## Ag6Au (Fmmm)
EAM (force field) results
cell volume V (28 atoms): 475.8 Å³

## rhombohedral NaSr3RuO6 (R-3c)
r2SCAN results
cell volume V (hexagonal axes): 924.7 Å³
number of formula units Z: 6
volume per atom: 14.01 Å³

## tetragonal DyMo2Al4 (I4/mmm)
r2SCAN results
cell volume V: 240.1 Å³
number of atoms in the cell: 14
volume per atom: 17.15 Å³

## tetragonal Pt2Cu5Ag (I4/mmm)
r2SCAN results
cell volume V: 211.5 Å³
number of atoms in the cell: 16
volume per atom: 13.22 Å³

## rhombohedral PdAu2Bi3 (R-3m)
r2SCAN results
cell volume V (hexagonal axes, 18 atoms): 444.1 Å³

## tetragonal CoSn2 (I4/mcm)
CHGNet 0.3.0 (machine-learned potential) results
cell volume V: 226.3 Å³
number of formula units Z: 4

## tetragonal Sr2SnTiO6 (P4/mmm)
SevenNet-l3i5 (machine-learned potential) results
cell volume V (10 atoms): 130.7 Å³

## SrPdSb (P-6m2)
MACE-MPA-0 (machine-learned potential) results
cell volume V: 81.79 Å³
number of atoms in the cell: 3